First-principles data

compound & space group & functional & result \\
\hline
triclinic Mn$_{10}$FeOs & P1, No. 1 & HSE06 hybrid DFT & unit cell volume (12 atoms) 126.6 Å³; volume per atom 10.55 Å³ \\
BaCa6 & I4/mmm & r2SCAN meta-GGA & cell volume 649.2 Å³; number of formula units Z 2 \\
CaMg4La5 & P4/mmm & r2SCAN meta-GGA & volume of the unit cell 333.6 Å³; number of formula units Z 1 \\
LaZn2GaGe & Imm2 & PET-MAD-S 1.6 (machine-learned potential) & conventional cell volume 194.5 Å³; number of atoms in the cell 10 \\
Sr2GeO4 & I4/mmm & PET-MAD-S 1.6 (machine-learned potential) & volume of the conventional unit cell (14 atoms) 182.1 Å³ \\
Nb3Zn2 & I4/mmm & SOGGA & unit cell volume (Z = 2) 161.7 Å³ \\
epsilon-Ag$_3$Sn & Pmmn, No. 59 & GGA-PBE & unit-cell volume (Z = 2) 155.4 Å³ \\
Sn4CdS3Se2 & I4mm & SevenNet-0 (machine-learned potential) & volume of the unit cell 516.0 Å³; number of atoms in the cell 20 \\